crystal & symmetry & method & remark & result \\
\hline
MnAl3 & P-1 & r2SCAN meta-GGA & - & conventional cell volume (Z = 4) 244.8 Å³ \\
Co3Ir2 & C2/m & r2SCAN meta-GGA & - & unit cell volume 125.0 Å³; number of formula units Z 2; volume per atom 12.50 Å³ \\
Mg2RuGa & P63/mmc & vdW-DF2 & - & unit cell volume 150.2 Å³; number of formula units Z 2; volume per atom 18.78 Å³ \\
eta carbide (Fe2C) & - & DFT (PBEsol) & - & unit cell volume 54.34 Å³; number of atoms in the cell 6 \\
Hf2GeSiTe2 & P-4m2 & r2SCAN meta-GGA & doubtful: it relaxed to a cell whose proportions differ from the given one's by over 8% & unit cell volume (6 atoms) 139.2 Å³ \\
LaCe3Pr2N6 & C2/m & r2SCAN meta-GGA & - & unit-cell volume 408.5 Å³; number of atoms in the cell 24 \\
Rb3HoSc2Te6 & C2/m & r2SCAN+rVV10 & - & unit cell volume (24 atoms) 828.5 Å³ \\
ZrRhPdCu & Pmmm & DFT-LDA & - & unit cell volume 57.58 Å³; number of formula units Z 1; volume per atom 14.39 Å³ \\
NaMg2AlS4 & I-42m & PET-MAD-S 1.6 (machine-learned potential) & - & unit cell volume 364.6 Å³; number of atoms in the cell 16 \\
K2NiMnTe3 & Cm & r2SCAN meta-GGA & - & unit cell volume (14 atoms) 445.8 Å³ \\
Sc3BN4 & P3m1 & SevenNet-0 (machine-learned potential) & - & unit cell volume 101.8 Å³; number of atoms in the cell 8 \\
Cs2SnGeCl6 & Fm-3m & HSE06 hybrid DFT & - & unit cell volume (40 atoms) 1297 Å³; volume per atom 32.42 Å³ \\